Calculated properties

Cu3Ni2AgIn2 [R3m] by r2SCAN+rVV10 → calculated band gap 0.00 eV
RbAgSrCl4 [P21/m, no. 11] by HSE06 → calculated band gap 4.65 eV
Y2Cu2O5 [C2/m, no. 12] by r2SCAN+U → calculated band gap 1.55 eV
GdUH2I4 [P-6m2, no. 187] by HSE06 → calculated band gap 1.57 eV
Cs4RbTlBi2 [P-6m2, no. 187] by r2SCAN+rVV10 → calculated band gap 0.00 eV
Tl2SnBr6 [I4/m, no. 87] by HSE06 → calculated band gap 2.26 eV
CePtCl6 [C2/m] by HSE06 → calculated band gap 1.99 eV
Ba6Sr5Ca [Immm, no. 71] by r²SCAN → calculated band gap 0.00 eV